Simulation summary

Crystal	Space group	Case	Theory	Remark	Electron effective mass m* [m0]
Rb3SrHg2F9 (rubidium strontium mercury fluoride)	P-3m1	-	DFT-r2SCAN	-	0.56
C16H30Si2	P-1	at 2 GPa	TASK	doubtful	5.95
ordered Ba0.5Ca0.5SnO3	P4/mmm	-	DFT-PBEsol	-	0.19
α-quartz GeO2	P3121	uniaxially strained by -3% along [0001]	MGGAC	-	0.42